Formula; Space group; Method; Result
rocksalt scandium nitride; Fm-3m, cubic; PBE; "unit-cell volume 91.81 Å³; number of atoms in the cell 8"
Au2ZnSnSe3S; Cm, monoclinic; PBEsol; "volume of the conventional unit cell (16 atoms) 390.7 Å³; volume per atom 24.42 Å³"
Cd6Te5Se; Cm, monoclinic; vdW-DF; unit cell volume (24 atoms) 906.7 Å³
platinum monoboride; Cmcm, orthorhombic; PET-MAD-S 1.6 (machine-learned potential); volume of the conventional unit cell (Z = 4) 87.59 Å³
Ni2ZrGe2; I4/mmm, tetragonal; PBEsol; "conventional cell volume 144.3 Å³; number of formula units Z 2; volume per atom 14.43 Å³"
Zn2PbO4; Fd-3m, cubic; r2SCAN; "unit cell volume 680.8 Å³; number of formula units Z 8"
magnesium tantalate; Pbcn, orthorhombic; r2SCAN; "volume of the unit cell 404.3 Å³; number of atoms in the cell 36; volume per atom 11.23 Å³"
Fr4TlIBr4; Cmcm, orthorhombic; r2SCAN+rVV10; cell volume V (Z = 4) 1621 Å³